Ta$_{2}$NbPt$_{3}$Al$_{6}$ (Cmmm)
functional: PBEsol+DMFT
Sommerfeld parameter γ: 12.50 mJ/(mol K²)

MnH2 (I4/mmm), at 15 GPa
functional: PBEsol+DMFT
remark: not the ground state
Sommerfeld parameter γ: 12.024 mJ/(mol K²)

LuScMn$_{4}$C$_{4}$ (F222)
functional: PBEsol+DMFT
Sommerfeld parameter γ: 28.64 mJ/(mol K²)

PdPtSi (P4/nmm), periodic 1/1 multilayer
functional: PBEsol+DMFT
Sommerfeld parameter γ: 1.971 mJ/(mol K²)

HfZrCo2Ni2In2 (P-4m2)
functional: PBEsol+DMFT
Sommerfeld parameter γ: 36.328 mJ/(mol K²)

Ru2NiPdP2 (P-4m2)
functional: PBEsol+DMFT
Sommerfeld parameter γ: 7.290 mJ/(mol K²)

NbW$_{5}$ (C2/m)
functional: PBEsol+DMFT
Sommerfeld parameter γ: 5.970 mJ/(mol K²)

Y$_{5}$NiTe$_{4}$ (I4/m), at the lattice parameters of Y$_{5}$NiSe$_{4}$
functional: PBEsol+DMFT
Sommerfeld parameter γ: 15.52 mJ/(mol K²)

Ni$_{2}$Au (P-3m1)
functional: PBEsol+DMFT
Sommerfeld parameter γ: 66.09 mJ/(mol K²)

VPd$_{3}$ (Pm-3m), (001) plane strained biaxially by -1%
functional: PBEsol+DMFT
Sommerfeld parameter γ: 72.40 mJ/(mol K²)

Co$_{2}$AsTe$_{2}$ (P6$_{3}$/mmc), 2D sheet, 4 monolayers
functional: PBEsol+DMFT
Sommerfeld parameter γ: 7.380 mJ/(mol K²)

cubic Fe3AuN (Pm-3m, No. 221)
functional: PBEsol+DMFT
Sommerfeld parameter γ: 154.80 mJ/(mol K²)

CoMn7B4 (Amm2)
functional: PBEsol+DMFT
Sommerfeld parameter γ: 59.59 mJ/(mol K²)

cubic SrNbO$_{3}$
functional: PBEsol+DMFT
Sommerfeld parameter γ: 4.185 mJ/(mol K²)

Cr$_{3}$GaC$_{2}$ (P6$_{3}$/mmc), ε_[11-20] = +1%, uniaxial
functional: PBEsol+DMFT
Sommerfeld parameter γ: 22.692 mJ/(mol K²)

Nb2Co4Al3 (P-3m1)
functional: PBEsol+DMFT
Sommerfeld parameter γ: 56.196 mJ/(mol K²)

Cu$_{2}$Co$_{2}$In$_{3}$Sn (Pmm2)
functional: PBEsol+DMFT
Sommerfeld parameter γ: 45.096 mJ/(mol K²)

TiGaSb (P4/nmm)
functional: PBEsol+DMFT
Sommerfeld parameter γ: 8.151 mJ/(mol K²)

FeZn$_{6}$ (Fm-3m), +3% biaxial strain in (111), no Poisson relaxation
functional: PBEsol+DMFT
Sommerfeld parameter γ: 15.148 mJ/(mol K²)

Ta$_{4}$CrW$_{3}$N$_{4}$ (I4mm), (001) plane strained biaxially by +3%
functional: PBEsol+DMFT
remark: doubtful: the k-mesh, or the interpolation on it, may be too coarse
Sommerfeld parameter γ: 8.94 mJ/(mol K²)

VWAsP (Pmn21)
functional: PBEsol+DMFT
Sommerfeld parameter γ: 7.028 mJ/(mol K²)

ZrTi$_{7}$Au$_{2}$Ag$_{2}$ (I4mm), (001) plane strained biaxially by +0.75%
functional: PBEsol+DMFT
Sommerfeld parameter γ: 15.82 mJ/(mol K²)

Ti$_{2}$Hf$_{3}$WC$_{3}$ (P3m1)
functional: PBEsol+DMFT
Sommerfeld parameter γ: 13.752 mJ/(mol K²)

CoZn$_{3}$ (I4/mmm), at the lattice parameters of CoPt$_{3}$
functional: PBEsol+DMFT
Sommerfeld parameter γ: 11.364 mJ/(mol K²)

Co2Ag3Al3 (Cm), (010) surface, 4.3 Å film
functional: PBEsol+DMFT
Sommerfeld parameter γ: 76.840 mJ/(mol K²)

Nb4CuTe8 (F-43m)
functional: PBEsol+DMFT
Sommerfeld parameter γ: 34.28 mJ/(mol K²)

(001) Fe$_{4}$Zn$_{3}$ surface (I4/mmm), 10.0 Å thick layer
functional: PBEsol+DMFT
Sommerfeld parameter γ: 63.938 mJ/(mol K²)

(100) MoCo$_{2}$Pt surface (I-4m2), 5.5 Å thick layer
functional: PBEsol+DMFT
Sommerfeld parameter γ: 61.68 mJ/(mol K²)

VO$_{2}$ (I4$_{1}$/amd)
functional: PBEsol+DMFT
Sommerfeld parameter γ: 37.02 mJ/(mol K²)

Sc$_{4}$Co$_{2}$Sn$_{5}$ (C2/m)
functional: PBEsol+DMFT
Sommerfeld parameter γ: 19.39 mJ/(mol K²)

NiO$_{2}$ (I4$_{1}$/amd)
functional: PBEsol+DMFT
Sommerfeld parameter γ: 1.212 mJ/(mol K²)

(100) YNiZnSi$_{2}$ surface (I-4m2), 3.9 Å thick layer
functional: PBEsol+DMFT
Sommerfeld parameter γ: 3.310 mJ/(mol K²)